* MgCsH3 (R-3m), Cs interstitial, host decomposition products as atomic reservoirs: r2SCAN with HSE06 band edges (remark: further charges may be stable) E_f(q = +1, E_F = E_VBM) 0.24 eV